Simulation summary

r²SCAN predicts that BaLa2Mg (P4mm) has a small-sphere absorption in water over the 400–700 nm range of 26 μm²/μm³ and a small-sphere absorption in water over the 700–1350 nm range of 5.2 μm²/μm³.

r²SCAN gives Zr5SiBi3 (P6_3/mcm, no. 193) a small-sphere absorption in water over the 400–700 nm range of 15 μm²/μm³ and a small-sphere absorption in water over the 700–1350 nm range of 4.1 μm²/μm³.